First-principles data

## cubic CdS(110) on top of cubic GaAs(110)
hybrid DFT (HSE06) results
valence offset (film less substrate): -1.42 eV

## Ga5N3As2 (R3m), pressurized to 5 GPa
DFT (PBEsol) results
lowest optical phonon at the zone centre (negative if imaginary): 34.47 cm⁻¹

## MgCaSrAs2 (Cmc21)
mBEEF results
volume: 27.0 Å³/atom

## SnAlCuSe4 (I-4), point defect V(Sn), at the defect's most favorable μ limit
r²SCAN+rVV10 with HSE06 band edges results
remark: further charges may be stable
formation energy with Fermi level in mid gap: 1.43 eV

## calcite-type MgCO3, point defect V(O)
DD-RSH-CAM results
transition level above valence band (+2/+1): 4.05 eV
transition level below conduction band (+2/+1): 6.10 eV
transition level above valence band (+1/0): 4.86 eV
transition level below conduction band (+1/0): 5.28 eV
transition level above valence band (0/-1): 8.37 eV
transition level below conduction band (0/-1): 1.77 eV

## Ru2SrGe2B (P4/mmm)
DFT (r2SCAN) results
plasma frequency: 3.67 eV
rms Fermi velocity: 4.84 ×10⁵ m/s
resistivity times mean free path: 19.3 ×10⁻¹⁶ Ω m²
lowest plasma frequency: 3.60 eV
highest plasma frequency: 3.80 eV
resistivity times mean free path along best axis: 18.4 ×10⁻¹⁶ Ω m²

## Al4FeMn (P4/mmm), (100) slab, FeAl2 termination above MnAl2 and, on the other side, MnAl2 termination above FeAl2
DFT (r2SCAN) results
mean surface energy: 1.98 J/m²
mean tensile surface stress averaged over directions: 2.1 N/m

## Cu3Co3La3CaLi2 (C2)
DFT (PBEsol) results
calculated band gap: 0.00 eV

## Ba6S5 (C2/m)
DFT (r2SCAN) results
volume: 36.3 Å³/atom

## Sn2Ni2ZrSc (R3m)
DFT (r2SCAN) results
reflectance (450 nm): 46 %
reflectance (550 nm): 41 %
reflectance (633 nm): 44 %
reflectance (650 nm): 45 %

## TaYSr2O6 (P21/c), point defect Ta(Y), at the defect's most favorable μ limit
r²SCAN with HSE06 band edges results
remark: further charges may be stable
formation energy with Fermi level at valence band top (charge +2): -8.12 eV
formation energy with Fermi level at valence band top (charge +1): -3.62 eV

## Rb2ZnH4 (Pnma), Al on Zn's site
r²SCAN with HSE06 band edges results
unpaired electrons (charge +1): 0.00
unpaired electrons (charge 0): 1
unpaired electrons (charge -1): 0.00

## Cd2HgZn3S6 (P3m1)
hybrid DFT (HSE06) results
volume: 22.7 Å³/atom

## MgNiSnO(PO4)2 (Pnma)
r²SCAN+U results
other spins edge below the valence band top: 0.64 eV
other spins edge above the conduction band bottom: 0.01 eV

## BiLuO3 (C2/c)
DFT (r2SCAN) results
energy above hull: 31 meV/atom
cohesive energy: 5.57 eV/atom
density: 9.26 g/cm³
formation energy with spin-orbit coupling: -2.456 eV/atom

## NbLiCs2S4 (P-1)
r²SCAN+rVV10 results
elastic constant (C11): 50.8 GPa
elastic constant (C12): 6.8 GPa
elastic constant (C13): 12.2 GPa
elastic constant (C22): 36.7 GPa
elastic constant (C23): 7.6 GPa
elastic constant (C33): 43.7 GPa

## NpRhAlO6 (P42nm)
r²SCAN+U results
sizes of spin moments (with spin-orbit coupling, Np): 1.01 μB

## Ni2CoFe6Y3 (R-3m)
DFT (r2SCAN) results
field gradient Vzz (Fe): -5.98 ×10²¹ V/m²
field gradient's asymmetry (Fe): 0.24
field gradient Vzz (Co): -3.38 ×10²¹ V/m²
field gradient's asymmetry (Co): 0.00
quadrupole coupling size (Co): 34.4 MHz
highest NQR line (Co): 7.36 MHz

## BeAl2O4(100) (olivine structure) covered by TiAl(101)
r²SCAN+rVV10 results
spacing: 2.05 Å

## chalcopyrite ZnSiAs2
r²SCAN+rVV10 results
density: 4.75 g/cm³
energy above competing phases: -111 meV/atom
cohesive energy: 3.42 eV/atom
experiment: density = 4.7 g/cm³ (chalcopyrite)

## Pt3Ni2 (I4/mmm)
PBEsol+DMFT at 600 K with a fixed double counting, paramagnetic results
paramagnet's gap by DMFT: 0.0 eV
mass enhancement by DMFT: 1.48
electronic heat capacity coefficient γ by DMFT, per formula unit: 33.4 mJ/(mol K²)
largest instantaneous local moment along one axis by DMFT: 1.07 μB
paramagnet's largest lasting local moment along one axis by DMFT: 0.35 μB

## UNiSr2O6 (P21/c)
r²SCAN+U results
quadrupole coupling size (Ni): 0.605 MHz
highest NQR line (Ni): 0.346 MHz

## Zr5As2Te4 (R-3m)
r²SCAN+rVV10 results
formation energy: -1.17 eV/atom

## InLu3C (P63/mmc)
DFT (r2SCAN) results
magnetic moment: 0.00 μB/atom

## Al3LaSrO7 (Cmm2)
DFT (r2SCAN) results
elastic constant (C11): 207 GPa
elastic constant (C12): 71.7 GPa
elastic constant (C13): 66.3 GPa
elastic constant (C22): 241 GPa
elastic constant (C23): 79.9 GPa
elastic constant (C33): 191 GPa

## CuPd2Y (I4/mmm)
DFT (r2SCAN) results
wavelength (dip in reflectance): 610 nm
reflectance (dip in reflectance): 46 %

## ZrRhBa2O6 (Fm-3m)
DFT (r2SCAN) results
elastic constant (C11): 311 GPa
elastic constant (C12): 101 GPa
elastic constant (C44): 86.4 GPa

## AlTl2KF6 (Fm-3m)
r²SCAN shifted to the HSE06 gap results
onset of direct absorption at 10 per μm: 6.03 eV
direct absorption at 589 nm: 0.00 per μm
efficiency of an ideal solar cell 0.5 μm thick by direct absorption: 0.0 %

## AlGaTe3 (Cc)
r²SCAN + SOC results
remark: The undoped crystal's own electrons and holes change the coefficient by 10 μV/K or more up to 10¹⁸ per cm³ at 900 K, and the second set's often at heavier doping and lower temperature too. Those values hang on the gap, and on giving electrons and holes the same relaxation time. r2SCAN usually makes a gap too narrow. HSE06 gives these bands a gap of 1.23 eV
undoped Seebeck coefficient (600 K): -291 μV/K
undoped Seebeck coefficient (900 K): -245 μV/K

## Zr4Sb2AsP (P-3m1), neutral As vacancy, 32-atom cell
DFT (LDA) results
density of states within about 0.4 eV of the Fermi level: 0.479 states/eV per atom

## Ag2CoMgCs2S4 (C222)
PBEsol+DMFT results
largest lasting moment of a d shell in the paramagnet: 2.821 μB
largest instantaneous moment of a d shell: 2.859 μB

## Be2CuPt3 (P4/mmm)
DFT (r2SCAN) results
plasma frequency: 6.40 eV
rms Fermi velocity: 8.66 ×10⁵ m/s
resistivity times mean free path: 11.5 ×10⁻¹⁶ Ω m²
lowest plasma frequency: 6.38 eV
highest plasma frequency: 6.41 eV
resistivity times mean free path along best axis: 10.5 ×10⁻¹⁶ Ω m²